First-principles data

crystal	symmetry	theory	result
trigonal Cs3Tl2MgBr9	P-3m1	r2SCAN+rVV10	average QTAIM charge of Cs 0.87 e; average QTAIM charge of Tl 0.91 e; average QTAIM charge of Mg 1.71 e; average QTAIM charge of Br -0.68 e
triclinic C5H9ClI5N5O	P-1	r2SCAN+rVV10	number of 2p electrons per nitrogen atom in filled states 3.3; band center ε_2p − E_VBM of occupied N states -6.58 eV; number of 5p electrons per iodine atom in filled states 5.1; band center ε_5p − E_VBM of occupied I states -1.59 eV; number of 3p electrons per chlorine atom in filled states 5.7; band center ε_3p − E_VBM of occupied Cl states -1.67 eV